Calculated properties

When TaNbS5 in Pmm2 is calculated with GGA-PBE, the unit cell volume (Z = 2) is 320.6 Å³.
When W4Ta3Mo in Pm is calculated with EAM (force field), the unit cell volume (Z = 1) is 135.3 Å³.
When RbKOsO2F4 in Cm is calculated with HSE (remark: doubtful: two programs disagree under PBEsol), the unit cell volume (18 atoms) is 296.2 Å³.
We ran GGA-PBEsol on V2MoCrN4 in P-6m2 and found that its unit cell volume (Z = 1) is 69.17 Å³.